Q: What does self-consistent phonons (a learned potential corrected by PBEsol, on DFT's structure as the potential relaxed it when warm) give for rubidium magnesium arsenide (RbMgAs) (P4/nmm) (temperature: 300)?
A: The S$_{vib}$(300 K) from SCPH with a PBEsol-corrected MLIP is 116.1 J/(mol K) and the T$_{min}$ for dynamical stability (SCPH, PBEsol-corrected MLIP) is 0.0 K.

Task: estimate the self-consistent phonons (a learned potential corrected by PBEsol, on DFT's structure as the potential relaxed it when warm) result for lithium lutetium oxide (LiLuO$_2$) (Pnma) (temperature: 300).
Answer: S$_{vib}$(300 K) from SCPH with a PBEsol-corrected MLIP 79.6 J/(mol K) and T$_{min}$ for dynamical stability (SCPH, PBEsol-corrected MLIP) 0.0 K

Task: estimate the self-consistent phonons (a learned potential corrected by PBEsol, on DFT's structure as the potential relaxed it when warm) result for ScZrN2 (P4/mmm) (temperature: 300).
Answer: S$_{vib}$(300 K) from SCPH with a PBEsol-corrected MLIP 65.2 J/(mol K) and T$_{min}$ for dynamical stability (SCPH, PBEsol-corrected MLIP) 0.0 K

Q: What does self-consistent phonons (a learned potential corrected by PBEsol, on DFT's structure as the potential relaxed it when warm) give for sodium silver bismuth chloride (NaAg$_2$BiCl$_6$) (R$\bar{3}$) (temperature: 300)?
A: The S$_{vib}$(300 K) from SCPH with a PBEsol-corrected MLIP is 446 J/(mol K) and the T$_{min}$ for dynamical stability (SCPH, PBEsol-corrected MLIP) is 0.0 K.

Q: What does self-consistent phonons (a learned potential corrected by PBEsol, on DFT's structure as the potential relaxed it when warm) give for LiMg$_4$In intermetallic (Amm2) (temperature: 300)?
A: The S$_{vib}$(300 K) from SCPH with a PBEsol-corrected MLIP is 199.2 J/(mol K) and the T$_{min}$ for dynamical stability (SCPH, PBEsol-corrected MLIP) is 0.0 K.

Q: What does self-consistent phonons (a learned potential corrected by PBEsol, on DFT's structure as the potential relaxed it when warm) give for thorium oxyselenide (ThOSe) (P4/nmm) (temperature: 300)?
A: The S$_{vib}$(300 K) from SCPH with a PBEsol-corrected MLIP is 90.6 J/(mol K) and the T$_{min}$ for dynamical stability (SCPH, PBEsol-corrected MLIP) is 0.0 K.
When ThOSe (P4/nmm) is measured, the standard entropy is 93.5 J/(mol K) (PbFCl type, 298.15 K, calorimetry).

Q: What does self-consistent phonons (a learned potential corrected by PBEsol, on DFT's structure as the potential relaxed it when warm) give for cesium sodium aluminum fluoride (Cs$_2$NaAlF$_6$) (Fm$\bar{3}$m) (temperature: 300)?
A: The S$_{vib}$(300 K) from SCPH with a PBEsol-corrected MLIP is 291 J/(mol K) and the T$_{min}$ for dynamical stability (SCPH, PBEsol-corrected MLIP) is 0.0 K.